Computed values

According to r2SCAN+U, Na$_2$CaUO$_4$ (P2/m) has a computed min. direct gap of 1.76 eV and a computed band gap including spin-orbit coupling of 1.40 eV. According to r2SCAN+rVV10, a carbon atom occupying a nitrogen lattice site in Ca$_3$N (P6$_3$/mcm) (1/6 substitution) has a substitution energy E$_{sub}$ of 3.33 eV. According to r2SCAN meta-GGA, LaCu$_3$Si (Cmcm) has an orbital-resolved DOS at E$_F$ for La 5d (eV⁻¹ per La atom) of 0.76, an orbital-resolved DOS at E$_F$ for La 4f (eV⁻¹ per La atom) of 0.074, an orbital-resolved DOS at E$_F$ for Cu 3d (eV⁻¹ per Cu atom) of 0.12 and an orbital-resolved DOS at E$_F$ for Si 3p (eV⁻¹ per Si atom) of 0.53. According to r2SCAN meta-GGA, ZnRuTeO$_6$ (P4$_2$nm) has a mean Bader atomic volume of zinc of 8.2 Å^3, a mean Bader atomic volume of ruthenium of 10.7 Å^3, a mean Bader atomic volume of tellurium of 9.1 Å^3 and a mean Bader atomic volume of oxygen of 11.7 Å^3. According to MACE-MPA-0 (machine-learned potential), Ga$_3$BN$_2$P$_2$ (P3m1) (fixed Al$_3$BN$_2$P$_2$ cell) has a lowest zone-center optical phonon frequency (negative if imaginary) of 58.11 cm⁻¹. At the r2SCAN meta-GGA level, Sr$_3$Ce$_2$ZrN$_6$ (C2/m) shows a Zr–N nearest-neighbor distance of 2.31 Å, a Ce–N nearest-neighbor distance of 2.42 Å and a Sr–N nearest-neighbor distance of 2.65 Å. At the r2SCAN meta-GGA level, ZnMnS2 (P3m1) shows a m$_e$* (DOS) of 4.7 m0, an electron effective density of states (Nc) at 300 K of 2.5e+20 per cm³, a splitting between the lowest CB and the next like-spin CB of 0.02 eV, a hole effective mass of 3.2 m0, a m*$_{DOS}$,h of 3.9 m0 and a 300 K effective density of valence-band states N$_V$ of 1.9e+20 per cm³. According to r2SCAN meta-GGA, Mn4 Se8 Y1 (R-3m) has a Drude plasma frequency of 2.01 eV, a √⟨v_F²⟩ of 3.23 ×10⁵ m/s, a ρ·λ of 42.2 ×10⁻¹⁶ Ω m², a ħω_p,min of 1.66 eV, a maximum plasma energy ħω_p of 2.16 eV and an electrical resistivity times electron mean free path (ρ·λ) for transport along the best axis of 37.7 ×10⁻¹⁶ Ω m². According to r2SCAN+rVV10, the (111) face of Na$_2$HgSn (Cmcm) has an E$_{surf}$ of 0.49 J m-2. According to r2SCAN meta-GGA, Pd$_8$Al$_2$S (C2/m) has a reflectivity at 450 nm of 48 %, a reflectivity at 550 nm of 53 %, a reflectivity at 633 nm of 54 % and a reflectivity at 650 nm of 54 %. According to r2SCAN meta-GGA, LaAu10Bi (Pmmm) has a CIELAB lightness of 79, a CIELAB red-green coordinate a* of 0.00, a CIE b* of 5 and a C*$_{ab}$ of 5. According to r2SCAN and HSE06, Ba$_2$VS$_3$F$_2$ (Pnma) has a static relative permittivity of 10.0. At the r2SCAN+D3(BJ) level, gallium trichloride (P-1) shows a lowest zone-center optical phonon frequency (negative if imaginary) of 34.11 cm⁻¹. According to r2SCAN+U, PbCr$_3$(BO$_3$)$_4$ (R32) has a degree of transport spin polarisation of 99 %. At the HSE06 hybrid DFT level, an antimony atom occupying a tellurium lattice site in magnesium orthotellurate (R-3) (Wyckoff position 3a (0, 0, 0)) (remark: further charges may be stable) shows a trap level E$_t$ − E$_v$ (+/0) of 0.35 eV, a trap depth E$_c$ − E$_t$ (+/0) of 4.75 eV, a trap level E$_t$ − E$_v$ (0/-) of 0.80 eV and a trap depth E$_c$ − E$_t$ (0/-) of 4.30 eV. According to r2SCAN with HSE06 band edges, a lithium atom occupying a strontium lattice site in double perovskite Sr$_2$DyNbO$_6$ has an E$_{ZPL}$ (electron capture, initial charge 0) of 3.84 eV, a Franck–Condon relaxation energy on electron trapping by the 0 charge state of 1.35 eV, a ⟨ħω⟩ (e⁻ capture, initial q = 0) of 54 meV, a HR factor S, lower limit (e⁻ capture, charge state 0) of 24.9, a classical barrier for electron capture by multiphonon emission at a center of charge 0 of 1.15 eV and a PL peak position for radiative electron capture by the 0 charge state of 2.49 eV.